DFT results

Calculations on Al2CuNaTe4 [#82] with r2SCAN+rVV10 yield a total spin moment of 0.00 μB per formula unit.